DFT results

compound  space group  functional  magnetization M [μB per atom]
LiH2PO2  C2/m  r2SCAN+D4  0.00